We ran r²SCAN+U on Ag in an interstitial position (Ag_i) in BaDyFe4O7 [P1] (remark: 4f moments left out) and found that its volume that one added Ag atom takes up is 18.6 Å³ and its change of the cell's net moment with one Ag atom added is -1 μB.